| Compound | Space group | Case | Theory | Remark | Result |
|---|---|---|---|---|---|
| Mg2Ru5SiP2 | P4/mbm, tetragonal | - | r2SCAN | - | resistivity × MFP, worst axis 28.5 ×10⁻¹⁶ Ω m² |
| SnAt2 | - | atomically thin sheet, two layers, parallel, At over At | rVV10 | - | ionization potential (IP) 5.4 eV |
| Ba2HgTeO6 | C2/m, monoclinic | - | r2SCAN shifted to the HSE06 gap | - | calculated offset of the absorption onset above the band gap 0.66 eV; optical absorption edge at 10 μm⁻¹ (direct transitions only) 3.23 eV; linear absorption coefficient (direct transitions, 589 nm) 0.00 per μm; maximum theoretical PV efficiency for a 0.5-micrometer-thick absorber (direct absorption only) 6.2 % |
| Ca2AgAl7 | P4mm, tetragonal | - | r2SCAN | - | Fermi-level density of states 0.23 per eV per atom |
| Ti4WGa3 | I4/mmm, tetragonal | - | r2SCAN | - | bulk modulus K 147 GPa |
| F-43m CdSe(100) on F-43m CdS(100), fit 2 | - | - | r2SCAN+rVV10 with HSE06 band edges | - | VBM of the film relative to the substrate 0.57 eV |
| La12SnSi6 | Im-3, cubic | - | r2SCAN | - | net magnetization 0.0 Bohr magnetons per atom |
| Zr2RuIn | P4/mmm | on the lattice of Zr2FeIn | HISS | doubtful: it relaxed to a cell whose proportions differ from the given one's by over 8% | lowest zone-center optical phonon frequency (negative if imaginary) 94.70 1/cm |
| Sr2Ni2Sn2N | C2/m, monoclinic | - | r2SCAN | - | Ni 3d electron count per atom (filled states) 8.8; occupied Ni 3d band center relative to the Fermi level -2.27 eV; Sn 5s electron count per atom (filled states) 1.6; occupied Sn 5s band center relative to the Fermi level -7.51 eV; Sn 5p electron count per atom (filled states) 3.2; occupied Sn 5p band center relative to the Fermi level -2.57 eV |
| R-3m PdCoO2(01-12) on Im-3m Na(110) | - | - | r2SCAN+rVV10 | - | separation work 1.52 J m⁻²; shortest distance across the interface 2.20 Å; Φ(film) − Φ(substrate) 2.21 eV |
| Sc6GeP2Te3 | C2/m, monoclinic | - | r2SCAN | - | shear modulus G 53.5 GPa; Young modulus 131 GPa; Poisson ratio 0.23; volumetric mass density 4.87 g/cc; inverse volume compressibility 80.0 GPa; elastic anisotropy index Aᵁ 0.36 |
| stannous telluride | Pnma, orthorhombic | Sn on the Te site, in the growth that favours it most | r2SCAN+rVV10 with HSE06 band edges | - | formation energy in the +2 charge state with the Fermi level at the valence band maximum 1.61 eV; formation energy in the +1 charge state with the Fermi level at the valence band maximum 1.37 eV; formation energy in the 0 charge state with the Fermi level at the valence band maximum 1.25 eV; formation energy in the -1 charge state with the Fermi level at the valence band maximum 1.50 eV; formation energy in the -2 charge state with the Fermi level at the valence band maximum 1.85 eV |
| Tl2CeAg2Se4 | C2/m | - | r2SCAN+rVV10 | - | hole effective mass along the b axis 0.75 m_0; effective hole mass 21° away from the [10−1] direction 3.7 m_0; effective hole mass 17° away from the [101] direction 6.8 m_0 |
| Ag3AuGa4Te8 | P-4, tetragonal | - | r2SCAN+rVV10 | - | ΔE_f -0.3 eV atom⁻¹ |
| Eu3Mg5Si5 | Pnma, orthorhombic | - | r2SCAN | - | net magnetization 1.6 Bohr magnetons per atom |
| K3Ca2UO6 | C2/m | at 600 K | r2SCAN+U | - | median phonon mean free path for heat conduction 12 nm; median v_g (heat carriers) 2.9 km s⁻¹; median lifetime of the phonons responsible for heat conduction 4.0 ps |
| GaAl5N6 | P31m | - | B3LYP | - | calculated direct gap E_g,dir 5.737 eV |
| cubic lanthanum aluminium oxide | Pm-3m, cubic | - | r2SCAN | - | d_NN(Al–O) 1.89 Å; d_NN(La–O) 2.68 Å |
| InCr(BO3)2 | R-3, rhombohedral | - | r2SCAN + SOC | - | Cr orbital moment for magnetization along the c axis -0.025 μB; orbital magnetic moment of chromium with spins along the a axis -0.027 μB |
| Cmcm DyCl3(010)/P63/m Ca5P3O12F(10-11) | - | - | r2SCAN+rVV10 | - | separation work 0.50 J m⁻²; shortest distance across the interface 2.21 Å; potential step due to the interface dipole 0.09 eV |
| CsNdCdTe3 | Cmcm | (010) surface | r2SCAN+rVV10 | 4f levels left out | semilocal electron affinity χ = E_vac − E_C 1.41 eV; VBM depth below vacuum (semi-local functional) 3.02 eV |
| CdAl4As4Se | R3m, rhombohedral | - | PET-OMat-S (machine-learned potential) | without LO-TO splitting | highest Γ-point phonon frequency 379 1/cm |
| Na3CoCr3O8 | R-3m, rhombohedral | - | r2SCAN+U | - | average volume per atom 11 Å^3/atom |
| SnGe3O8(10-11) surface | P3221, trigonal | - | r2SCAN | - | surface ionization potential (IP) 7.6 eV |